Calculated properties

compound & symmetry & theory & result \\
\hline
Ti4Ru3Cu & Fmmm & PET-OMAD-S (machine-learned potential) & cell volume 902.3 Å³; number of formula units Z 8 \\
rhombohedral MgHf₂C & R3̄m & HSE & cell volume (hexagonal axes, 12 atoms) 217.3 Å³ \\